P21 HfZrO4(001) [ferroelectric hafnia (100)] on Ia-3 Lu2O3(100); r²SCAN+rVV10; work of separation: 2.08 J/m²; shortest distance across: 2.08 Å; interface dipole: 0.17 eV
YAsO3 [P21/c], gap: HSE06, wavelength: 1550, height: 310; r²SCAN+rVV10 with the gap of HSE06, with independent particles; highest principal refractive index at 1550 nm: 2.06